First-principles data

| crystal | space group | functional | crystal density [g/cm³] | atomization energy per atom [eV atom⁻¹] | density of states at the Fermi level [per eV per atom] |
|---|---|---|---|---|---|
| LaPdP | P63/mmc | r2SCAN | 7.24 | 5.25 | 0.16 |